When the inner-shell 3d electrons of Nb atoms in orthorhombic Nb5B6 in Cmmm (reference: niobium, in space group 229) is calculated with DFT (r2SCAN), the binding energy relative to the Fermi level is 203.36 eV, the core-level shift is 1.06 eV, the initial-state contribution to the binding energy shift is 0.90 eV and the screening contribution to the core-level shift is 0.16 eV.

We ran DFT (r2SCAN) on the B 1s core level of Pd2B in Pnnm (reference: ZrB2, in space group 191) and found that its binding energy relative to the Fermi level is 188.20 eV, its core-level shift is 0.30 eV, its initial-state contribution to the binding energy shift is 0.72 eV and its screening contribution to the core-level shift is -0.42 eV.

When the inner-shell 1s electrons of N atoms in cubic HfTi7N8 in Fm-3m (reference: TiN, in space group 225) is calculated with DFT (r2SCAN), the binding energy relative to the Fermi level is 397.25 eV, the core-level shift is 0.08 eV, the initial-state contribution to the binding energy shift is 0.03 eV and the screening contribution to the core-level shift is 0.05 eV.

We ran DFT (r2SCAN) on the inner-shell 1s electrons of C atoms in orthorhombic trichromium dicarbide (reference: graphite, in space group 194) and found that its binding energy relative to the Fermi level is 282.97 eV, its core-level shift is -1.43 eV, its initial-state contribution to the binding energy shift is -0.10 eV and its screening contribution to the core-level shift is -1.33 eV.